Hg3ZnSTe3 in R3m
functional: r2SCAN meta-GGA
reflectance at 589 nm: 34.34 %
RI at 589 nm: 3.463
k (589 nm): 1.086
RI at 193 nm: 1.797
k (193 nm): 2.039

ScPSe2S2 in P-1
functional: r2SCAN+rVV10
1D u_rms(Sc) at 0 K: 0.050 Å
1D u_rms(P) at 0 K: 0.048 Å
1D u_rms(Se) at 0 K: 0.048 Å
1D u_rms(S) at 0 K: 0.054 Å

Mn5GaSe8 in F-43m, at 300 K
functional: r2SCAN meta-GGA
phonon frequency below which 50% of the heat is carried: 39 cm-1
phonon frequency below which 90% of the heat is carried: 93 cm-1

Zn3BeN2O in P4/mmm
functional: HISS
polycrystalline shear modulus in the Voigt-Reuss-Hill approximation: 47.29 GPa
E_Hill: 129.6 GPa
C11: 303.7 GPa
C12: 71.96 GPa
C13: 110.8 GPa
C33: 307.0 GPa

KCuPO4 (potassium copper phosphate) in P21
functional: r2SCAN meta-GGA
electron density-of-states effective mass: 16 m_0
CB effective density of states at room temperature: 1.6e+21 cm^-3
energy offset of the next same-spin conduction band: 0.00 eV
hole density-of-states effective mass: 18 m_0
effective valence band density of states (300 K): 1.9e+21 cm^-3
splitting between the top valence band and the next same-spin band: 0.00 eV

TiCu4In in F-43m
functional: r2SCAN meta-GGA
remark: metallic, and in good metals electrons carry most of the heat
K/μ: 2.35
longitudinal acoustic velocity: 5.06 km s⁻¹
transverse elastic wave velocity vt: 2.64 km s⁻¹
average sound speed v_avg: 2.95 km s⁻¹
T_Debye: 366 K
glass limit of κ_lat: 1.0 W/(m K)

P21/m Bi2In4S9(100) on P4/nmm PrOCl(001)
functional: r2SCAN+rVV10 with HSE06 band edges
remark: 4f levels left out
valence band offset (Bi2In4S9 relative to PrOCl): 0.59 eV
conduction band offset (Bi2In4S9 relative to PrOCl): -3.00 eV

TiV2Ga in Cmcm
functional: r2SCAN meta-GGA
relative change in magnetic moment per unit volumetric strain, (dM/M)/(dV/V): 12.6

CaSnS3 in R-3
functional: r2SCAN meta-GGA
formation enthalpy: -1.21 eV per atom

KTl2VCl6 in R-3
functional: HSE06 hybrid DFT
maximum absolute site-projected moment within V spheres: 1.75 μ_B

Y2Cu3Zn in Fmmm
functional: r2SCAN meta-GGA
shortest Cu–Cu bond length: 2.44 Å
first-neighbor distance r(Cu–Zn): 2.45 Å
first-neighbor distance r(Y–Cu): 3.01 Å

MnCo4 in I4/m
functional: r2SCAN meta-GGA
calculated bandgap: 0.00 eV

Rb2Li2HfSe4 in C2/m
functional: r2SCAN+rVV10
electron effective mass: 0.52 m_0

AuInAg2 in P4/mmm
functional: HSE06 hybrid DFT
min. optical phonon freq. at Γ (imag. as negative): 64.00 cm-1

Y5AgTe4 in I4/m, temperature: 300
functional: Boltzmann equation in r2SCAN+rVV10
mean phonon Γ/ω (r2SCAN+vdW, 300 K): 0.8 %
r2SCAN BTE coherent share of κ_lat at room temperature: 2.86 %

Ga(111) [Cmce]/TiSe2(0001) [P-3m1]
functional: r2SCAN+rVV10
interface separation energy: 0.83 J/m2
closest atomic contact across the interface: 2.45 Å
work function of Ga minus that of TiSe2: -1.13 eV